DFT results

## InNi2S3 (space group Pc, #7)
r2SCAN results
states at the Fermi level per eV per atom of its element (Ni 3d): 0.41
states at the Fermi level per eV per atom of its element (In 5s): 0.005
states at the Fermi level per eV per atom of its element (In 5p): 0.022
states at the Fermi level per eV per atom of its element (S 3p): 0.077

## Ni12FeAs3 (space group P4/mmm, #123)
r2SCAN results
states at the Fermi level per eV per atom of its element (Fe 3d): 0.18
states at the Fermi level per eV per atom of its element (Ni 3d): 0.92
states at the Fermi level per eV per atom of its element (As 4s): 0.052
states at the Fermi level per eV per atom of its element (As 4p): 0.38

## In2PtCoLa6 (space group P-1, #2)
r2SCAN results
states at the Fermi level per eV per atom of its element (La 5d): 0.71
states at the Fermi level per eV per atom of its element (La 4f): 0.094
states at the Fermi level per eV per atom of its element (Co 3d): 0.21
states at the Fermi level per eV per atom of its element (Pt 5d): 0.066
states at the Fermi level per eV per atom of its element (In 5s): 0.013
states at the Fermi level per eV per atom of its element (In 5p): 0.73

## PtTaSi (space group P-62m, #189)
r2SCAN results
states at the Fermi level per eV per atom of its element (Ta 5d): 1.10
states at the Fermi level per eV per atom of its element (Pt 5d): 0.23
states at the Fermi level per eV per atom of its element (Si 3p): 0.066

## Mn12Sc2P7 (space group P-6, #174)
r2SCAN results
states at the Fermi level per eV per atom of its element (Sc 3d): 0.40
states at the Fermi level per eV per atom of its element (Mn 3d): 0.61
states at the Fermi level per eV per atom of its element (P 3p): 0.12

## AlMo6V2 (space group C2/m, #12)
r2SCAN results
states at the Fermi level per eV per atom of its element (V 3d): 1.15
states at the Fermi level per eV per atom of its element (Mo 4d): 0.56
states at the Fermi level per eV per atom of its element (Al 3p): 0.31

## ThLi5O5 (space group C2/m, #12)
r2SCAN results
states at the Fermi level per eV per atom of its element (Th 6d): 0.011
states at the Fermi level per eV per atom of its element (Th 5f): 0.20
states at the Fermi level per eV per atom of its element (O 2p): 0.44

## D022 Pd3V
r2SCAN results
states at the Fermi level per eV per atom of its element (V 3d): 1.38
states at the Fermi level per eV per atom of its element (Pd 4d): 0.39

## Ba2ZnGa (space group P21/m)
r2SCAN results
states at the Fermi level per eV per atom of its element (Ba 5d): 0.96
states at the Fermi level per eV per atom of its element (Zn 3d): 0.010
states at the Fermi level per eV per atom of its element (Ga 4s): 0.022
states at the Fermi level per eV per atom of its element (Ga 4p): 0.47

## MnCaN2 (space group Pnma, #62)
r2SCAN results
states at the Fermi level per eV per atom of its element (Ca 3d): 0.076
states at the Fermi level per eV per atom of its element (Mn 3d): 0.60
states at the Fermi level per eV per atom of its element (N 2p): 0.19

## Y6PdBi2 (space group P-62m)
r2SCAN+rVV10 results
states at the Fermi level per eV per atom of its element (Y 4d): 0.73
states at the Fermi level per eV per atom of its element (Pd 4d): 0.11
states at the Fermi level per eV per atom of its element (Bi 6s): 0.013
states at the Fermi level per eV per atom of its element (Bi 6p): 0.084

## Ni2Y3Ge7 (space group Cmmm, #65)
r2SCAN results
states at the Fermi level per eV per atom of its element (Y 4d): 0.34
states at the Fermi level per eV per atom of its element (Ni 3d): 0.29
states at the Fermi level per eV per atom of its element (Ge 4s): 0.049
states at the Fermi level per eV per atom of its element (Ge 4p): 0.20